| Crystal | Symmetry | Functional | Tc with μ* = 0.10 [K] | Tc with μ* = 0.16 [K] |
|---|---|---|---|---|
| RhPdGe2 | Pmc21 | r²SCAN | 1.5 | 0.41 |
| TiP | P6$_{3}$/mmc | r²SCAN | 0.00 | 0.00 |